{"compound": "Cd2SSe", "space_group": "I4_1/amd, #141", "system": "biaxial ε∥ = +1.5%, (001) plane", "method": "PBEsol+SOC", "density of states within about 0.2 eV of the Fermi level [states/eV per atom]": 0.241}
{"compound": "Cs2CuFe3F12", "space_group": "P-1, #2", "method": "r2SCAN+U", "energy above hull [meV/atom]": 0.0, "density [g/cm³]": 4.21}
{"compound": "La5In", "space_group": "P-62m, #189", "method": "DFT (r2SCAN)", "interband ε2 (0.5 eV)": 116, "interband ε2 (0.75 eV)": 74, "interband ε2 (1 eV)": 57, "interband ε2 (1.25 eV)": 48, "interband ε2 (1.5 eV)": 36, "interband ε2 (2 eV)": 25}
{"compound": "Y2MgSe4", "space_group": "Fd-3m", "method": "r2SCAN+rVV10 and r2SCAN", "strongest infrared line [cm-1]": 156, "strongest infrared line's intensity [km/mol]": 1273, "total infrared intensity [km/mol]": 2415, "highest polar longitudinal frequency [cm-1]": 292}
{"compound": "HfP2", "space_group": "P6/mmm", "method": "r2SCAN+SOC", "volume [Å³/atom]": 16.0}
{"compound": "MgSnGe2O6", "space_group": "R3, #146", "method": "r2SCAN+rVV10", "mean electron mass [m_e]": 0.34}
{"compound": "MoCoSi", "space_group": "F-43m", "method": "WC", "density of states within about 0.2 eV of the Fermi level [states/eV per atom]": 1.500, "mean Fermi velocity [10⁵ m/s]": 1.826, "spin polarisation near the Fermi level [%]": 18.52, "largest spin moment on one atom [μB]": 0.185}
{"compound": "Pu2O2(CN2)", "space_group": "P-3m1, #164", "method": "DFT (r2SCAN)", "energy above hull [meV/atom]": 0.0, "cohesive energy [eV/atom]": 6.28, "density [g/cm³]": 8.67, "formation energy with spin-orbit coupling [eV/atom]": -2.058}
{"compound": "VWP2", "space_group": "P-3m1, #164", "method": "DFT (r2SCAN)", "states at the Fermi level per eV per atom of its element (V 3d)": 1.09, "states at the Fermi level per eV per atom of its element (W 5d)": 0.57, "states at the Fermi level per eV per atom of its element (P 3p)": 0.060}
{"compound": "Al3PAsSb", "space_group": "C222_1, #20", "method": "DFT (r2SCAN)", "hole mass (harmonic mean over directions) [m_e]": 0.330}
{"compound": "Ir (001) deposited on CaO (001) (rock salt type)", "method": "r2SCAN+rVV10 with HSE06 band edges", "electron barrier [eV]": 2.68}
{"compound": "Sr2IrCuC", "space_group": "P4/mmm", "method": "DFT (PBEsol)", "energy of formation [eV/atom]": -0.03}
{"compound": "BaAgZn2Pb", "space_group": "Imm2", "method": "AM05", "density of states within about 0.4 eV of the Fermi level [states/eV per atom]": 0.471}
{"compound": "PbCeTeO6", "space_group": "P-31c, #163", "method": "DFT (r2SCAN)", "hole mass (in the ab plane) [m_e]": 0.90, "hole mass (along c) [m_e]": 0.74}
{"compound": "InAlP2", "space_group": "P-4m2", "system": "at 1.5 GPa", "method": "GFN1-xTB (tight binding)", "lowest optical phonon at the zone centre (negative if imaginary) [cm⁻¹]": 50.33}
{"compound": "γ-TiCu", "space_group": "P4/nmm", "system": "(101) surface, ending in Ti over Ti and, on the other side, ending in Cu over Cu", "method": "DFT (r2SCAN)", "mean surface energy [J/m²]": 2.30, "mean tensile surface stress averaged over directions [N/m]": 2.0}